Y3Ni2In4 (P-6); r²SCAN; interband ε2 (0.5 eV): 24; interband ε2 (0.75 eV): 24; interband ε2 (1 eV): 32; interband ε2 (1.25 eV): 32; interband ε2 (1.5 eV): 27; interband ε2 (2 eV): 24
HfZrFe4 (F-43m); r²SCAN; interband ε2 (0.5 eV): 22; interband ε2 (0.75 eV): 28; interband ε2 (1 eV): 42; interband ε2 (1.25 eV): 33; interband ε2 (1.5 eV): 35; interband ε2 (2 eV): 30